Simulation summary

With G0W0@HSE06 with spin-orbit coupling, we obtain for HgSnAs₂ in I4̄2d, #122 a signed inversion gap at the G0W0 level (negative when bands are inverted) of -0.63 eV, a G0W0 class margin of 0.10 eV and a persistent inversion energy in the single-shot GW approximation of 0.00 eV.
With G0W0@HSE06 with spin-orbit coupling, we obtain for IrGeAs in P21/c a signed inversion gap at the G0W0 level (negative when bands are inverted) of 0.99 eV and a G0W0 class margin of 0.99 eV.